1. Sn3GeO8 (P3221): r2SCAN, averaged at 300 K, over all directions mean hole effective mass mh* 16.08 m_e
2. pyrochlore Ge₂O₇Sc₂: r2SCAN, averaged at 300 K, over all directions mean hole effective mass mh* 2.32 m_e